First-principles data

Calculations on Ca$_2$MgNSb [P4/mmm] with r²SCAN yield a unit cell volume (Z = 1) of 103.8 Å³.
Calculations on Ba$_4$Hf$_3$SnO$_{12}$ [P4/mmm] with LAK yield a unit-cell volume (Z = 1) of 293.4 Å³.
With PBEsol, we obtain for SnGeS2 [P4/mmm] a unit cell volume of 85.59 Å³ and a number of formula units Z of 1.
Calculations on Ac$_3$FeAl$_2$O$_9$ [P$\bar{3}$m1] with r²SCAN+U yield a volume of the unit cell (15 atoms) of 178.4 Å³.
With PBEsol, we obtain for BaCaAg$_2$P$_2$ [P$\bar{3}$m1] a unit cell volume of 134.5 Å³ and a number of formula units Z of 1.
Calculations on Ca$_2$RuSi$_2$ [C2/m] with r²SCAN yield a unit-cell volume (Z = 4) of 415.2 Å³.
With PET-OMat-S (machine-learned potential), we obtain for Sr$_3$MgIn$_2$ [P4/mmm] (remark: doubtful: it relaxed to a cell whose proportions differ from the given one's by over 8%) a volume of the conventional unit cell (6 atoms) of 208.6 Å³ and a volume per atom of 34.76 Å³.
With PET-MAD-S 1.6+D3(BJ) (machine-learned potential), we obtain for TaMo3ReS10 [#8] a conventional cell volume (Z = 2) of 538.1 Å³ and a volume per atom of 17.94 Å³.
Calculations on CuAu-ordered In$_{0.5}$Ga$_{0.5}$Sb [P$\bar{4}$m2] with PBEsol yield a unit-cell volume (4 atoms) of 126.2 Å³.
With PET-OMat-S (machine-learned potential), we obtain for ordered W$_{0.5}$Mo$_{0.5}$Ge$_{0.5}$Si$_{1.5}$ [Cm] a cell volume of 168.5 Å³ and a number of atoms in the cell of 12.
Calculations on MgSnF6 [P312] with r²SCAN yield a volume of the unit cell (Z = 1) of 99.62 Å³ and a volume per atom of 12.45 Å³.
Calculations on CaCd$_2$ZnS$_4$ [R3m] with PET-MAD-S 1.6 (machine-learned potential) yield a cell volume V (hexagonal axes, 24 atoms) of 603.2 Å³.
Calculations on Pb4CdTe5 [I4/mmm] with HSE06 yield a cell volume (20 atoms) of 666.7 Å³ and a volume per atom of 33.33 Å³.
With rMS-RPBEl, we obtain for SrPt$_3$Al$_2$ [P6/mmm] a cell volume V of 109.7 Å³ and a number of atoms in the cell of 6.
Calculations on ordered Ga$_{0.2}$Al$_{0.8}$P [I$\bar{4}$] with PBEsol yield a unit cell volume (20 atoms) of 408.0 Å³.
Calculations on Zn$_7$S$_5$SeTe [R3m] with r²SCAN yield a cell volume (hexagonal axes) of 890.6 Å³ and a number of formula units Z of 3.
Calculations on chalcopyrite copper aluminum diselenide [I$\bar{4}$2d] with SevenNet-l3i5 (machine-learned potential) yield a cell volume V of 355.1 Å³ and a number of formula units Z of 4.
With LDA, we obtain for rock salt tin monosulfide a conventional cell volume (Z = 4) of 184.1 Å³.
Calculations on Sc3InN4 [I4/mmm] with r²SCAN yield a volume of the conventional unit cell (16 atoms) of 187.3 Å³.
With HSE06, we obtain for K$_3$Na$_2$LiAsP$_{17}$ [P1] a cell volume V (24 atoms) of 632.4 Å³.
Calculations on NaPt3AgB [P6/mmm] with r²SCAN yield a unit cell volume of 196.9 Å³, a number of formula units Z of 2 and a volume per atom of 16.41 Å³.
Calculations on Ca$_3$IrO$_6$ [R$\bar{3}$] with r²SCAN yield a cell volume V (hexagonal axes, 60 atoms) of 833.1 Å³.
With r²SCAN+U, we obtain for Fe$_7$O$_9$F$_3$ [P1] a volume of the conventional unit cell of 199.1 Å³ and a number of atoms in the cell of 19.
Calculations on Ca2Mg2HfScGe4 [Amm2] with PET-OMat-S (machine-learned potential) yield a volume of the unit cell (Z = 2) of 425.0 Å³.
With PBEsol, we obtain for dolomite-type MgCdC2O6 [R-3] a cell volume V (hexagonal axes) of 309.0 Å³ and a number of formula units Z of 3.
Calculations on HfS2 [Fm-3m] with SevenNet-l3i5 (machine-learned potential) yield a unit cell volume (12 atoms) of 242.1 Å³ and a volume per atom of 20.17 Å³.
Calculations on 4H-strontium manganite with r²SCAN yield a unit-cell volume (Z = 4) of 232.0 Å³.
With PBE+U, we obtain for Mn$_3$NiGe$_2$O$_8$ [Imma] a unit-cell volume (56 atoms) of 643.4 Å³.
With Tersoff (force field), we obtain for Ge$_{15}$Si [P3m1] a cell volume of 359.2 Å³ and a number of formula units Z of 1.
Calculations on AlBNAs [R3m] with PBE+D3(BJ) yield a conventional cell volume (hexagonal axes, Z = 3) of 148.2 Å³.
With PET-MAD-S 1.6 (machine-learned potential), we obtain for ScTaRu$_2$ [Fm$\bar{3}$m] a unit cell volume (16 atoms) of 256.4 Å³.
Calculations on CaMn$_2$NP [Cmcm] with PET-OMat-S (machine-learned potential) yield a unit cell volume of 257.4 Å³, a number of atoms in the cell of 20 and a volume per atom of 12.87 Å³.